DFT results

1. Ni3V [P6_3/mmc, No. 194]: DFT-r2SCAN unit cell volume (8 atoms) 87.12 Å³
2. AuGa6Sr [P4/mmm, No. 123]: MS-PBEl volume of the unit cell 161.8 Å³, number of atoms in the cell 8
3. MnTe [Cmc2_1, No. 36]: optB88-vdW+U unit cell volume (8 atoms) 265.1 Å³
4. WMoS2Se2 [Cm]: optB88-vdW volume of the unit cell 481.1 Å³, number of formula units Z 4, volume per atom 20.04 Å³